DFT results

| crystal | symmetry | theory | energy width ΔE of the hyperbolic window [eV] | average interband dielectric loss factor ε″ over the 800–2500 nm band |
|---|---|---|---|---|
| orthorhombic CoNi2Zn | Cmmm | DFT (r2SCAN) | 0.00 | 42 |
| hexagonal RhPdSn | P63/mmc | DFT (r2SCAN) | 0.00 | 33 |
| monoclinic Sr4AuBi2Sb2 | C2/m | r²SCAN+rVV10 | 0.32 | 3.6 |
| orthorhombic CuSn | Cmcm | DFT (r2SCAN) | 0.00 | 41 |
| Y5ScCu6 | Immm | DFT (r2SCAN) | 0.00 | 31 |
| tetragonal La5Cu2Au3Al15 | I4mm | DFT (r2SCAN) | 0.00 | 37 |
| monoclinic Ca3PtZn3 | C2/m | DFT (r2SCAN) | 0.00 | 35 |
| orthorhombic CuZn4Al | Fmmm | DFT (r2SCAN) | 0.00 | 58 |
| orthorhombic Sc3Mg4Pd4 | Immm | DFT (r2SCAN) | 0.00 | 47 |
| monoclinic CaAu7In2Si2 | C2/m | DFT (r2SCAN) | 0.00 | 38 |
| tetragonal BaCaMg | P4/nmm | DFT (r2SCAN) | 0.00 | 30 |
| orthorhombic Ag3Zn13 | Amm2 | DFT (r2SCAN) | 0.00 | 66 |
| tetragonal Au4InBiSb2 | I4/mmm | DFT (r2SCAN) | 0.00 | 51 |
| tetragonal VCoRu2 | P4/mmm | DFT (r2SCAN) | 0.00 | 68 |
| tetragonal AgZnAl2 | P4mm | DFT (r2SCAN) | 0.00 | 41 |
| TaNb6W | Amm2 | DFT (r2SCAN) | 0.00 | 14 |